[r²SCAN+rVV10] Pb2(HF2)(PF6)F2 in P-1, (101) surface, ending in Pb over F: empty surface states below conduction bottom = 0.15 eV, tensile surface stress averaged over directions = -0.1 N/m
[r2SCAN] WMoMn2P4 in P-6m2: reflectance (450 nm) = 48 %, reflectance (550 nm) = 49 %, reflectance (633 nm) = 49 %, reflectance (650 nm) = 49 %